Within GGA-PBE, Lu4Mn13C4 in No. 65 is found to have a volume of the conventional unit cell of 570.4 Å³ and a number of formula units Z of 2. Sc2VAsO8 in No. 119 was studied in GGA-PBEsol, where its volume of the conventional unit cell (24 atoms) equals 279.1 Å³. Sr2ZrPd3As4 in No. 115 was studied in r²SCAN, where its volume of the conventional unit cell (10 atoms) equals 210.3 Å³. Within GGA-PBEsol, lutetium stannate in No. 227 is found to have a volume of the conventional unit cell of 1089 Å³, a number of atoms in the cell of 88 and a volume per atom of 12.38 Å³. Within r²SCAN, YSc2Pt2In3 in No. 38 is found to have a volume of the conventional unit cell (Z = 2) of 340.5 Å³ and a volume per atom of 21.28 Å³. Within r²SCAN, Hf3InGaN2 in No. 10 is found to have a volume of the conventional unit cell (14 atoms) of 216.9 Å³. Ir5Ag in No. 123 was studied in DFT-LDA, where its volume of the conventional unit cell (6 atoms) equals 84.81 Å³ and its volume per atom equals 14.14 Å³. Cs2TlGaCl6 in No. 225 was studied in SCAN, where its volume of the conventional unit cell (40 atoms) equals 1245 Å³. MgMn2P2 in No. 164 was studied in r²SCAN, where its volume of the conventional unit cell equals 86.90 Å³ and its number of formula units Z equals 1. TaV2C2 in No. 194 was studied in PET-OMat-S (machine-learned potential), where its volume of the conventional unit cell (Z = 2) equals 116.7 Å³. B4 zinc(II) oxide was studied in r²SCAN, where its volume of the conventional unit cell equals 47.24 Å³ and its number of atoms in the cell equals 4. HS2O4Cl3 in P-1 was studied in r2SCAN+rVV10, where its volume of the conventional unit cell equals 350.0 Å³ and its number of atoms in the cell equals 20. ZrNbSi2 in P21/m was studied in HSE, where its volume of the conventional unit cell equals 130.2 Å³ and its number of formula units Z equals 2. Within r2SCAN-L, Cu2Al3 in P-3m1 is found to have a volume of the conventional unit cell of 72.86 Å³ and a number of formula units Z of 1. Fe2Mn in I4/mmm was studied in LAK (remark: doubtful: it relaxed to a cell whose proportions differ from the given one's by over 8%), where its volume of the conventional unit cell equals 83.36 Å³ and its number of atoms in the cell equals 6. kagome iron germanide was studied in r2SCANh, where its volume of the conventional unit cell (Z = 3) equals 91.68 Å³. Within r²SCAN, yttrium disulfide in No. 14 is found to have a volume of the conventional unit cell (12 atoms) of 242.5 Å³. Within GGA-PBE, Gd2O3 in P6/mmm is found to have a volume of the conventional unit cell (5 atoms) of 99.12 Å³. NbMo in No. 65 was studied in PET-OMAD-S (machine-learned potential), where its volume of the conventional unit cell equals 196.5 Å³, its number of formula units Z equals 6 and its volume per atom equals 16.37 Å³. Within r2SCAN+rVV10, Zr3N3ICl3 in No. 12 is found to have a volume of the conventional unit cell (40 atoms) of 893.2 Å³. Within PET-MAD-S 1.6 (machine-learned potential), Ga2AlN2Sb in No. 156 is found to have a volume of the conventional unit cell of 96.32 Å³ and a number of atoms in the cell of 6. Within r2SCAN0, ordered Ba0.125Sr0.875SnF6 in No. 225 is found to have a volume of the conventional unit cell of 5384 Å³, a number of atoms in the cell of 256 and a volume per atom of 21.03 Å³. BaRaZrSnO6 in No. 216 was studied in r²SCAN, where its volume of the conventional unit cell equals 587.7 Å³, its number of formula units Z equals 4 and its volume per atom equals 14.69 Å³. Within MACE-MPA-0 (machine-learned potential), SrCo2PAs in No. 107 is found to have a volume of the conventional unit cell (10 atoms) of 174.9 Å³ and a volume per atom of 17.49 Å³. SrLi2Cu in Cmcm was studied in GGA-PBEsol, where its volume of the conventional unit cell (16 atoms) equals 374.3 Å³. PtNi2Si6 in No. 164 was studied in SevenNet-0 (machine-learned potential), where its volume of the conventional unit cell equals 127.7 Å³, its number of formula units Z equals 1 and its volume per atom equals 14.19 Å³. Y2PdPt in No. 123 was studied in r²SCAN, where its volume of the conventional unit cell (4 atoms) equals 84.88 Å³ and its volume per atom equals 21.22 Å³. potassium manganese trifluoride in No. 140 was studied in r2SCAN+rVV10, where its volume of the conventional unit cell equals 286.6 Å³ and its number of formula units Z equals 4. Within r2SCAN+D3(BJ)-ATM, vanadium(III) oxyfluoride in No. 92 is found to have a volume of the conventional unit cell of 130.1 Å³ and a number of atoms in the cell of 12. In3Ga4NAs6 in No. 8 was studied in r²SCAN, where its volume of the conventional unit cell equals 644.3 Å³ and its number of atoms in the cell equals 28. GeSi4C4Sn in No. 82 was studied in r2SCAN+D3(BJ), where its volume of the conventional unit cell equals 260.4 Å³ and its number of formula units Z equals 2. Within r2SCAN+rVV10, Hg5In2Te8 in I-4m2 is found to have a volume of the conventional unit cell (Z = 2) of 1042 Å³ and a volume per atom of 34.72 Å³.